Simulation summary

Q: What does DFT-LDA give for VMn7N2 in P4/mmm (remark: doubtful; another spin order may be lower)?
A: The net moment is 1.85 μB/formula unit.